formula & symmetry & case & method & nearest-neighbor distance averaged over all atoms [Å] & height difference between the highest and lowest nuclei in the film [Å] & shortest interatomic distance [Å] \\
\hline
Al$_{2}$GaN$_{3}$ & I$\bar{4}$m2 & (100)-oriented surface, slab thickness = 4.7 Å & HSE06 hybrid DFT & 1.830 & 3.200 & 1.782 \\